{"formula": "Mg3AsCl3", "sg": "Pm-3m", "xc": "r2SCAN+rVV10", "average volume per atom [Å3/atom]": 21}
{"formula": "LaS4SiTl", "sg": "P21", "xc": "DFT (r2SCAN)", "ρ_calc [g/cc]": 4.50, "energy relative to the most stable decomposition products [meV per atom]": -27, "cohesive energy (E_coh) [eV atom⁻¹]": 4.64}
{"formula": "W2O3Cl4", "sg": "Pnnm", "xc": "r2SCAN+rVV10", "average volume per atom [Å3/atom]": 20}
{"formula": "F5FePd", "sg": "C2221", "xc": "r2SCAN+U", "max. AM spin splitting [eV]": 0.22, "mean altermagnetic spin-splitting energy ⟨ΔE⟩ [eV]": 0.041, "energy by which the lowest altermagnetic ordering is favored over its best non-AM competitor [meV per magnetic atom]": 6.8}
{"formula": "double perovskite AlH6K2Na", "xc": "hybrid DFT (HSE06)", "computed energy gap [eV]": 3.5}
{"formula": "C18Lu10MgMn12", "sg": "I-43m", "case": "double counting: fixed, kelvin: 600", "xc": "PBEsol+DMFT at 600 K with a fixed double counting, paramagnetic", "gap in the paramagnetic DMFT spectral function [eV]": 0.0, "mass enhancement m*/m from DFT+DMFT": 1.4, "Sommerfeld coefficient γ per formula unit from DMFT [mJ/(mol K²)]": 102.2, "largest PM-state long-lived site magnetic moment along one axis calculated with DMFT [Bohr magnetons]": 0.3, "highest DMFT-calculated instantaneous local moment along the quantization axis [Bohr magnetons]": 1.94}
{"formula": "HfPtSi", "sg": "F-43m", "xc": "vdW-DF-cx", "minimum optical phonon frequency ω_min at the Γ point (imaginary modes negative) [cm-1]": 185.8}
{"formula": "BaMg2P2", "sg": "P-3m1", "xc": "DFT (PBEsol)", "directional harmonic mean hole mass ⟨1/m_h*⟩⁻¹ [mₑ]": 0.337}
{"formula": "HgPtY", "sg": "Pnma", "xc": "DFT (r2SCAN)", "ρ_calc [g/cc]": 12.43, "energy relative to the most stable decomposition products [meV per atom]": -39, "cohesive energy (E_coh) [eV atom⁻¹]": 4.36, "DOS at the Fermi level [per eV per atom]": 0.45}
{"formula": "ordered YSc0.5In0.5N2", "sg": "R-3m", "case": "2/2 SL", "xc": "DFT (LDA)", "ρ_calc [g/cc]": 6.417, "mean distance to the closest neighbouring atom [Å]": 2.320, "cell length a [Å]": 3.327, "lattice constant c [Å]": 63.75, "average bond length from Sc to its 6 closest atoms [Å]": 2.291, "average bond length from In to its 6 closest atoms [Å]": 2.328}
{"formula": "H5K2N", "sg": "Cm", "xc": "DFT (PBE)", "average volume per atom [Å3/atom]": 16}
{"formula": "double perovskite LuNbO6Sr2", "xc": "hybrid DFT (HSE06)", "computed energy gap [eV]": 4.9}
{"formula": "Cl3MoS", "sg": "C2/c", "xc": "r2SCAN+U+rVV10", "ΔE_f [eV atom⁻¹]": -0.9}
{"formula": "Ba2BiIO3", "sg": "P1", "xc": "r2SCANh", "computed energy gap [eV]": 4.2}
{"formula": "2H-LiNbS2", "xc": "GW (G0W0@PBE)", "computed energy gap [eV]": 1.1}
{"formula": "cesium lead fluoride", "sg": "R3c", "xc": "hybrid DFT (HSE06)", "computed direct gap E_g^dir [eV]": 4.79, "computed band gap in the presence of spin-orbit coupling [eV]": 3.76}
{"formula": "Cs3Rb3Se2S4", "sg": "P-62m", "xc": "r2SCAN+rVV10", "average volume per atom [Å3/atom]": 38}
{"formula": "wurtzite InN", "sg": "P63mc", "measured": "formation enthalpy = -4.2 kcal/mol, or -0.0911 eV/atom (298 K)", "xc": "DFT (r2SCAN)", "ΔE_f [eV atom⁻¹]": -0.1}
{"formula": "K2CaMgF6", "sg": "Fm-3m", "xc": "DFT (PBEsol)", "mean electronic dielectric constant ε_∞": 2.097, "zero-frequency electronic refractive index (directional average)": 1.448, "optical anisotropy Δn (n_e − n_o)": 0.000}
{"formula": "T2-Al2C2Mg", "case": "-3% uniaxial deformation along [11-20], cell otherwise fixed", "xc": "HSE06@PBE", "computed energy gap [eV]": 2.5}
{"formula": "ordered CN2Te0.5S0.5", "sg": "Cm", "xc": "r2SCAN+D4", "ρ_calc [g/cc]": 3.15, "energy relative to the most stable decomposition products [meV per atom]": 455}
{"formula": "CaGaSiH", "sg": "P3m1", "case": "-1.5% biaxial strain in the (0001) plane", "xc": "hybrid DFT (HSE06)", "computed energy gap [eV]": 0.7}
{"formula": "zinc oxide", "sg": "F-43m", "case": "-1% (001) biaxial strain", "measured": "unstrained ZnO (P63mc): Poisson's ratio = 0.34, longitudinal speed of sound = 6.37 km/s (303 K), transverse speed of sound = 2.86 km/s (298 K); unstrained ZnO (wurtzite, P63mc): Debye temperature = 400 K (300 K)", "xc": "DFT (PBEsol)", "ν (Hill average)": 0.383, "polycrystalline longitudinal sound velocity [km s⁻¹]": 5.901, "shear sound speed (polycrystalline) [km s⁻¹]": 2.571, "elastic Debye temperature θ_D [K]": 380.6}
{"formula": "Mg3ICl5", "sg": "P31m", "case": "sheet, 2 layers", "xc": "r2SCAN+rVV10", "computed energy gap [eV]": 5.6}